First-principles data

1. CaLa5Mg6 in Cmmm, orthorhombic: r²SCAN (remark: metallic, and in good metals electrons carry most of the heat) K/G 1.71, compressional wave velocity 3.81 km/s, transverse sound velocity 2.18 km/s, Debye-averaged speed of sound 2.42 km/s, Debye temperature TD 228 K, lower limit of lattice thermal conductivity 0.45 W/(m K)
2. AgBiTeO6 in P-31c: r²SCAN K/G 4.06, compressional wave velocity 3.87 km/s, transverse sound velocity 1.67 km/s, Debye-averaged speed of sound 1.88 km/s, Debye temperature TD 231 K, lower limit of lattice thermal conductivity 0.68 W/(m K)
3. CrCo5Al6 in Cmmm: r²SCAN (remark: metallic, and in good metals electrons carry most of the heat) K/G 1.35, compressional wave velocity 7.32 km/s, transverse sound velocity 4.47 km/s, Debye-averaged speed of sound 4.94 km/s, Debye temperature TD 645 K, lower limit of lattice thermal conductivity 1.7 W/(m K)
4. CaZr2TeO8 in Cmmm, orthorhombic: r²SCAN K/G 2.11, compressional wave velocity 7.58 km/s, transverse sound velocity 4.08 km/s, Debye-averaged speed of sound 4.56 km/s, Debye temperature TD 580 K, lower limit of lattice thermal conductivity 1.6 W/(m K)
5. RbMoO3(IO3) in Pna21, orthorhombic: r²SCAN K/G 1.87, compressional wave velocity 3.65 km/s, transverse sound velocity 2.04 km/s, Debye-averaged speed of sound 2.27 km/s, Debye temperature TD 266 K, lower limit of lattice thermal conductivity 0.67 W/(m K)
6. BaMg10Al2 in Fmmm, orthorhombic: r²SCAN (remark: metallic, and in good metals electrons carry most of the heat) K/G 1.38, compressional wave velocity 5.78 km/s, transverse sound velocity 3.51 km/s, Debye-averaged speed of sound 3.88 km/s, Debye temperature TD 401 K, lower limit of lattice thermal conductivity 0.86 W/(m K)
7. RhZn2Ga in P21/m, monoclinic: r²SCAN (remark: metallic, and in good metals electrons carry most of the heat) K/G 2.68, compressional wave velocity 4.77 km/s, transverse sound velocity 2.38 km/s, Debye-averaged speed of sound 2.67 km/s, Debye temperature TD 330 K, lower limit of lattice thermal conductivity 0.91 W/(m K)
8. Ba2Ca2SbAsO in I4mm: r2SCAN+rVV10 K/G 1.52, compressional wave velocity 4.34 km/s, transverse sound velocity 2.57 km/s, Debye-averaged speed of sound 2.84 km/s, Debye temperature TD 278 K, lower limit of lattice thermal conductivity 0.57 W/(m K)
9. Co3Ti(PO4)4 in Pm, monoclinic: r2SCAN+U K/G 1.25, compressional wave velocity 5.99 km/s, transverse sound velocity 3.73 km/s, Debye-averaged speed of sound 4.11 km/s, Debye temperature TD 545 K, lower limit of lattice thermal conductivity 1.5 W/(m K)
10. Sm2Zn6Ge3 in P-62m, hexagonal: r²SCAN (remark: metallic, and in good metals electrons carry most of the heat) K/G 1.50, compressional wave velocity 4.69 km/s, transverse sound velocity 2.78 km/s, Debye-averaged speed of sound 3.08 km/s, Debye temperature TD 349 K, lower limit of lattice thermal conductivity 0.82 W/(m K)
11. SrY5 in Amm2, orthorhombic: r²SCAN (remark: metallic, and in good metals electrons carry most of the heat) K/G 1.52, compressional wave velocity 3.97 km/s, transverse sound velocity 2.35 km/s, Debye-averaged speed of sound 2.61 km/s, Debye temperature TD 235 K, lower limit of lattice thermal conductivity 0.44 W/(m K)
12. SrVO3 in P4/mbm, tetragonal: r2SCAN+U K/G 1.63, compressional wave velocity 7.76 km/s, transverse sound velocity 4.51 km/s, Debye-averaged speed of sound 5.00 km/s, Debye temperature TD 660 K, lower limit of lattice thermal conductivity 1.8 W/(m K)